First-principles data

YIrO4 [P21/c]
functional: r²SCAN
modulus of elasticity in shear: 54 GPa
Young's modulus: 146 GPa

Rb2LiDyBr6 (rubidium lithium dysprosium bromide) [Fm-3m]
functional: r2SCAN+rVV10
modulus of elasticity in shear: 12.4 GPa
Young's modulus: 31.4 GPa
Poisson's ratio: 0.27
ρ_calc: 4.27 g cm⁻³
bulk modulus (K): 22.8 GPa
universal anisotropy index A^U: 0.03

NbNi12Zn3 [P4/mmm]
functional: r²SCAN
modulus of elasticity in shear: 88.4 GPa
Young's modulus: 232 GPa
Poisson's ratio: 0.31
ρ_calc: 9.15 g cm⁻³
bulk modulus (K): 202 GPa
universal anisotropy index A^U: 1.2

Ba3ScIr2O9 (barium scandium iridium oxide) [P-3m1]
functional: r²SCAN
modulus of elasticity in shear: 88.0 GPa
Young's modulus: 226 GPa
Poisson's ratio: 0.28
ρ_calc: 8.18 g cm⁻³
bulk modulus (K): 172 GPa
universal anisotropy index A^U: 0.00